First-principles data

[r²SCAN+rVV10] ZrSi₂ (010)/cubic CdS (100) interface: shortest distance across the interface = 2.48 Å, interfacial dipole = -0.75 eV
[r²SCAN with HSE06 band edges] Na₂Te₂O₅ [C2/c], native Na interstitial, Δμ at the growth limit of lowest defect ΔHf (remark: further charges may be stable): defect formation enthalpy with the Fermi energy at midgap = 1.42 eV
[DFT-r2SCAN] Ba₂Sn₁₇ [Fd-3m]: net magnetic moment μ = 0.0 μB per atom
[DFT-r2SCAN] Mg₆S₃Se₂Te [R3m]: computed smallest valence-to-conduction band gap at the same k-point = 1.981 eV
[HISS] Ti₃Mo₂ [R-3m], +1% (0001) biaxial strain: N(E) within ~0.2 eV of EF = 0.595 states/eV per atom, E_strained − E_unstrained = 4.033 meV atom⁻¹, mean biaxial stress (tension positive) = 3.684 GPa
[DFT (LDA)] LaCu₂SnGe [I4mm]: formation enthalpy = -0.5 eV per atom
[DFT-r2SCAN] Ca₃(SeO₄)(TeO₃)₂ [P2₁]: single-crystal elastic constant C44 = 30.9 GPa, single-crystal elastic constant C55 = 23.2 GPa, single-crystal elastic constant C66 = 4.6 GPa, single-crystal elastic constant C15 = -8.7 GPa, single-crystal elastic constant C25 = -4.7 GPa, single-crystal elastic constant C35 = -2.8 GPa
[r²SCAN+U] BaCu₄O₄ [P4/nbm]: formation enthalpy = -1.1 eV per atom
[DFT-r2SCAN] SrInSn [P-6m2]: average net Bader charge per Sr atom = 1.38 e, average net Bader charge per In atom = -0.49 e, average net Bader charge per Sn atom = -0.89 e
[DFT-r2SCAN] NbZn [P2₁/m], fixed MoZn cell: computed bandgap = 0.0 eV
[DFT-HSE06] K₃Er₃ZrSe₈ [R-3m] (remark: 4f levels left out): computed minimum direct band gap = 2.16 eV
[DFT-r2SCAN] HfCoIrAl [F-43m]: log-log slope of magnetic moment versus volume = 1.12, bulk modulus B = 198 GPa
[DFT-PBEsol] GaVO₄ [F-43m] (remark: without LO-TO splitting): ω_max(Γ) = 1022 cm-1
[r²SCAN+rVV10] Cm₂SeCl₄ [C2/c]: max. atomic-sphere spin moment ms = 6.71 μ_B, E(best non-AM order) − E(best AM order) = -1.4 meV per magnetic atom
[DFT-PBEsol] MAX-phase Nb₂GaC, +1.5% biaxial strain in (0001), no Poisson relaxation: softest optical mode frequency at q = 0 (negative if unstable) = 79.84 cm-1
[DFT-r2SCAN] Nb₄Sn₃ [I4/mmm]: compression modulus = 146 GPa
[r²SCAN+D3(BJ)] Ca3As2P [P-62m], +1.5% uniaxial strain along [0001] (remark: doubtful: the gap is so narrow that the bands may be crossed or inverted): computed bandgap = 0.1 eV
[DFT-r2SCAN] HfVGe [P4/nmm]: compression modulus = 147 GPa
[DFT-HSE06] Sb in place of Si at the interface of MoSi2(110) on Si(111), 1.95×10¹⁴ per cm² (remark: an idealized interface; the same calculation in r2SCAN failed its lab check): barrier height for electrons (ΦB,n) = 0.19 eV, Schottky barrier height for holes = 0.96 eV
[r²SCAN with spin–orbit coupling] cubic SnO₂ [Pa-3], holes: S (600 K, doping 1e+18 cm⁻³) = 873 uV/K, S (600 K, doping 1e+19 cm⁻³) = 675 uV/K, S (600 K, doping 1e+20 cm⁻³) = 476 uV/K, S (600 K, doping 1e+21 cm⁻³) = 278 uV/K
[DFT-r2SCAN] rutile GeO₂ [P4₂/mnm], -1% (110) biaxial strain: E_strained − E_unstrained = 4.603 meV atom⁻¹, mean biaxial stress (tension positive) = -7.343 GPa
[DFT-r2SCAN] Re6IrB3 [P63mc], (30-31) surface: E_surf = 3.3 J/m2
[r²SCAN+U] AlMoO₄ [Cmmm]: electron DOS mass mde = 4.8 m_e, Nc at room temperature = 2.6e+20 cm^-3, spacing of the two lowest conduction bands in the spin channel of the CBM = 0.35 eV, effective mass of a hole (m*h) = 2.3 m_e, density of states effective mass of holes = 4.8 m_e, Nv at room temperature = 2.6e+20 cm^-3
[DFT (LDA)] Cs₂RuCl₆ [Fm-3m]: net magnetic moment μ = 0.2 μB per atom
[DFT-r2SCAN] NaAgMoO₄ [Pnma]: electron Fröhlich parameter αe = 3.16, electron polaron binding energy = 118 meV, electron polaron effective mass = 1.7 m_e, Frohlich coupling strength for holes = 6.04, effective LO phonon energy ħω_LO = 36 meV
[DFT-r2SCAN] (001) Cu₃In₂GaSe₆ surface [C2], top layer CuInSe, then Se, from the bulk band edges: CBM depth below vacuum = 4.8 eV
[DFT-r2SCAN] NH₄BePO₄ [Pna2₁]: highest longitudinal-optic (LO) polar mode frequency = 3437 cm-1
[DFT-r2SCAN] Ba₈PdAgAu₂ [P2/m]: bulk resistivity times mean free path along the axis where the product is largest = 54.5 ×10⁻¹⁶ Ω m²
[DFT-r2SCAN] Sc₂TaCo₅B₂ [P4/mbm]: total spin magnetic moment with spin-orbit coupling = 1.08 μB per formula unit
[r²SCAN+U] SrLaCoO4 [I4mm]: single-crystal elastic constant C11 = 325 GPa, single-crystal elastic constant C12 = 63.5 GPa, single-crystal elastic constant C13 = 97.2 GPa, single-crystal elastic constant C33 = 293 GPa, single-crystal elastic constant C44 = 80.0 GPa, single-crystal elastic constant C66 = 84.1 GPa
[PBE0] CdZn₂SSe₂ [Imm2]: computed smallest valence-to-conduction band gap at the same k-point = 2.739 eV
[DFT-r2SCAN] Zr4Ta2Ge3C3 [C2/c]: plasma frequency = 3.97 eV, Fermi velocity vF (rms) = 4.87 ×10⁵ m/s, interconnect figure of merit ρλ = 16.3 ×10⁻¹⁶ Ω m², smallest principal plasma frequency = 2.74 eV, highest plasma frequency ωp in any direction = 4.52 eV, ρλ product along the best axis = 12.9 ×10⁻¹⁶ Ω m²